Zr2Fe3In3Sn intermetallic (space group P63/mcm) by DFT (PBE) -> cell volume V (Z = 2) 340.6 Å³
gallium aluminum nitride (Ga2AlN3) (space group Imm2) by SevenNet-l3i5 (machine-learned potential) -> cell volume V 136.3 Å³, number of atoms in the cell 12
La5RhAg2 (space group Pnma) by r2SCAN meta-GGA -> cell volume V (Z = 4) 955.2 Å³, volume per atom 29.85 Å³
Lu3NiOs5 (space group R-3m) by DFT (PBE) -> cell volume V (hexagonal axes) 927.2 Å³, number of formula units Z 6
RbBrF6 (space group R-3m) by r2SCAN meta-GGA -> cell volume V (hexagonal axes, 24 atoms) 395.3 Å³
Nb3V2Cr intermetallic (space group P2/m) by DFT (PBEsol) -> cell volume V 89.63 Å³, number of formula units Z 1
Ba8Ti3Nb4O24 (space group P3m1) by r2SCAN meta-GGA -> cell volume V 549.9 Å³, number of atoms in the cell 39
tantalum vanadium oxide (TaVO5) (space group P-1) by CHGNet 0.3.0 (machine-learned potential) -> cell volume V (14 atoms) 164.1 Å³
LiBiGe2O6 (space group P4/mmm) by r2SCAN meta-GGA -> cell volume V 105.1 Å³, number of formula units Z 1, volume per atom 10.51 Å³
Hf4ZrTiN4O6 (space group Cm) by r2SCAN meta-GGA -> cell volume V 433.0 Å³, number of formula units Z 2
Tl4BaTe3 (space group I4/mcm) by r2SCAN+rVV10 -> cell volume V 1112 Å³, number of atoms in the cell 32
yttrium nickel oxide (YNiO3) (space group R-3c) by DFT (PBEsol) -> cell volume V (hexagonal axes, 30 atoms) 304.7 Å³
manganese gallium carbide (Mn3GaC) (space group Cmcm) by r2SCAN meta-GGA -> cell volume V (20 atoms) 235.6 Å³
lutetium carbide (Lu2C) (space group R-3m) by vdW-DF-cx+U -> cell volume V (hexagonal axes) 179.9 Å³, number of formula units Z 3, volume per atom 19.99 Å³
ordered In0.875Ga0.125As (space group Pm) by r2SCAN meta-GGA -> cell volume V (16 atoms) 444.2 Å³
Mg2Cd2ZnHgTe6 (space group C2) by PET-MAD-S 1.6 (machine-learned potential) -> cell volume V (Z = 2) 804.3 Å³
gallium aluminum phosphide (Ga3Al2P5) (space group R3m) by DFT (PBE) -> cell volume V (hexagonal axes) 626.5 Å³, number of formula units Z 3, volume per atom 20.88 Å³
beryllium zinc sulfide (BeZnS2) (space group Cm) by PET-OMAD-S (machine-learned potential) -> cell volume V 264.4 Å³, number of atoms in the cell 16
In3Ga2AsSb4 (space group R3m) by PET-OMAD-S (machine-learned potential) -> cell volume V (hexagonal axes) 925.6 Å³, number of formula units Z 3
2H-WSSe by GFN1-xTB (tight binding) -> cell volume V 106.6 Å³, number of atoms in the cell 6
low quartz (SiO2) by PET-MAD-S 1.6+D3(BJ) (machine-learned potential) -> cell volume V (9 atoms) 111.2 Å³, volume per atom 12.36 Å³
L11 NiCu (space group R-3m) by DFT (PBEsol) -> cell volume V (hexagonal axes) 64.96 Å³, number of atoms in the cell 6
VWCN (space group P3m1) by r2SCAN meta-GGA -> cell volume V 38.31 Å³, number of formula units Z 1
Dy5Mg2 (space group I4/mmm) by DFT (PBEsol) -> cell volume V 388.8 Å³, number of atoms in the cell 14
rhombohedral LaOF by r2SCAN meta-GGA -> cell volume V (hexagonal axes) 287.1 Å³, number of atoms in the cell 18
rock-salt LaSe (space group Fm-3m) by r2SCAN+rVV10 -> cell volume V (Z = 4) 224.8 Å³, volume per atom 28.10 Å³
GeSb4Se4 (space group P3m1) by r2SCAN+D4 -> cell volume V 251.3 Å³, number of atoms in the cell 9
Sr2TiSnO6 (space group Pmm2) by BLYP -> cell volume V (Z = 1) 136.2 Å³
CoP3O9 (space group P-1) by r2SCAN+U -> cell volume V 675.5 Å³, number of formula units Z 4
Ga4SnSb2S (space group Fmm2) by MACE-MPA-0+D3(BJ) (machine-learned potential) -> cell volume V 2567 Å³, number of formula units Z 12
CrB-type YGe by DFT (PBEsol) -> cell volume V (Z = 4) 180.3 Å³, volume per atom 22.54 Å³
VWRhNi intermetallic (space group Pmmm) by mBEEF -> cell volume V 51.82 Å³, number of formula units Z 1